DFT results

- gaspéite (NiCO3): HSEsol volume of the conventional unit cell (hexagonal axes, 30 atoms) 261.0 Å³
- Ca2RhIr3P4 (P-4m2): DFT (r2SCAN) volume of the conventional unit cell 161.4 Å³, number of formula units Z 1, volume per atom 16.14 Å³
- intermetallic Au5CuSn6 (R-3): DFT (r2SCAN) volume of the conventional unit cell (hexagonal axes, 36 atoms) 802.6 Å³
- barium scandium zirconium carbide (Ba4Sc14Zr7C14) (P-3): DFT (r2SCAN) volume of the conventional unit cell (39 atoms) 835.0 Å³
- Pb3SeTe2 (Immm): PET-OMAD-S (machine-learned potential) volume of the conventional unit cell (Z = 2) 381.6 Å³
- strontium aluminum phosphide (SrAl2P2) (P63/mmc): DFT (PBEsol) volume of the conventional unit cell 223.9 Å³, number of atoms in the cell 10, volume per atom 22.39 Å³
- WC-type MoN: DFT (LDA) volume of the conventional unit cell (Z = 1) 19.34 Å³
- vanadium indium oxide (V2InO4) (Fd-3m): DFT (LDA) (remark: not the ground state) volume of the conventional unit cell 629.2 Å³, number of atoms in the cell 56, volume per atom 11.24 Å³
- nickel platinum germanide (NiPtGe) (P-62m): DFT (r2SCAN) volume of the conventional unit cell 121.8 Å³, number of formula units Z 3
- intermetallic NiCuAl3 (P3m1): DFT (PBEsol) volume of the conventional unit cell 70.09 Å³, number of formula units Z 1
- AlGeTe3 (P21/m): DFT (PBEsol) volume of the conventional unit cell 291.2 Å³, number of formula units Z 2
- intermetallic FeRh15Ir4 (P4/mmm): DFT (r2SCAN) volume of the conventional unit cell (20 atoms) 275.2 Å³, volume per atom 13.76 Å³
- 39R-SiC: SevenNet-l3i5+D3(BJ) (machine-learned potential) volume of the conventional unit cell (hexagonal axes, 78 atoms) 800.8 Å³
- strontium gallium telluride (SrGa2Te4) (Cccm): DFT (LDA) volume of the conventional unit cell (28 atoms) 864.6 Å³
- cesium scandium aluminum telluride (Cs2ScAlTe4) (C2): MACE-MPA-0 (machine-learned potential) volume of the conventional unit cell 709.1 Å³, number of atoms in the cell 16
- cobalt platinum nickel silicide (CoPt2NiSi4) (Pm): DFT (PBEsol) volume of the conventional unit cell (8 atoms) 105.9 Å³